Formula & System & Theory & Calculated band gap E$_g$ [eV] \\
\hline
Hf1 Se6 Zr2 & 2D sheet & r²SCAN & 0.9 \\